DFT results

r²SCAN+rVV10 predicts that AlF3·3H2O (Pc) has a cell volume of 210.3 Å³ and a number of formula units Z of 2. BEEF-vdW predicts that Ag3S4TlZr (#215) has a cell volume of 261.2 Å³ and a number of atoms in the cell of 9. SevenNet-l3i5 (machine-learned potential) predicts that InSbTe3 (#71) has a cell volume (20 atoms) of 644.2 Å³. PET-OMat-S (machine-learned potential) gives Al2GaN4Sc (#6) a cell volume of 95.05 Å³ and a number of atoms in the cell of 8. optPBE-vdW predicts that PdGeS4 (P2/m) has a cell volume (6 atoms) of 124.3 Å³. SevenNet-l3i5 (machine-learned potential) predicts that BiCdCrSe6Sr (#216) has a cell volume (40 atoms) of 1139 Å³. SCAN gives BiIn4P2Sb (#25) a cell volume of 244.6 Å³ and a number of atoms in the cell of 8. r²SCAN+rVV10 predicts that Cl6Cs2MnSn (#127) has a cell volume (Z = 2) of 590.6 Å³. rev-vdW-DF2 gives Nb4S3Se4Te (#156) a cell volume of 258.9 Å³ and a number of formula units Z of 1. DFT (r2SCAN) predicts that Au2Cu6Pd4Y (#71) has a cell volume (Z = 2) of 380.6 Å³. SevenNet-0 (machine-learned potential) predicts that LaBiAl2O6 (Imm2) has a cell volume of 225.4 Å³ and a number of atoms in the cell of 20. r²SCAN+U predicts that Cr3Fe3Li4O16Sn2 (#1) has a cell volume of 289.0 Å³, a number of atoms in the cell of 28 and a volume per atom of 10.32 Å³. r²SCAN+U+rVV10 gives Cl6MgMnRb (#5) a cell volume (Z = 2) of 504.4 Å³. DFT-PBEsol gives Mn4PdPt (#38) (remark: doubtful) a cell volume of 151.4 Å³, a number of atoms in the cell of 12 and a volume per atom of 12.61 Å³. DFT-PBEsol gives Cd2Na4S2SeTe (#8) a cell volume of 490.7 Å³, a number of formula units Z of 2 and a volume per atom of 24.54 Å³. MACE-MPA-0 (machine-learned potential) predicts that ZrCo2P2 (I4/mmm) has a cell volume (Z = 2) of 126.7 Å³. DFT (r2SCAN) predicts that beta-diplatinum silicide has a cell volume of 131.4 Å³ and a number of formula units Z of 3. r²SCAN+rVV10 predicts that Mg3O4Zn (#139) has a cell volume of 149.0 Å³ and a number of formula units Z of 2. DFT (r2SCAN) predicts that Ce2WC2 (P42/mnm) has a cell volume (Z = 4) of 335.8 Å³. r²SCAN+rVV10 gives At2Ba4BiSb (#10) a cell volume (8 atoms) of 376.4 Å³ and a volume per atom of 47.05 Å³. DFT (r2SCAN) gives TiTaMn (I4mm) a cell volume of 89.16 Å³ and a number of atoms in the cell of 6. DFT (r2SCAN) gives InN3Ti4 (#194) a cell volume of 189.0 Å³, a number of atoms in the cell of 16 and a volume per atom of 11.81 Å³. DFT-PBEsol gives Ga2PAs (P21/m) a cell volume (8 atoms) of 172.4 Å³. RPBE predicts that cubic germanium(II) selenide has a cell volume (8 atoms) of 187.5 Å³.